Computed values

compound  space group  theory  result  experimental value
Sr2Pd3GaSb4  P-4m2  r2SCAN  density 7.25 g/cm³  -
antimony telluride (Sb2Te3)  Pnma  HSE06+D3  calculated band gap 0.63 eV  Sb2Te3 (phase not stated): band gap 0.3 eV (approximate value, p-type)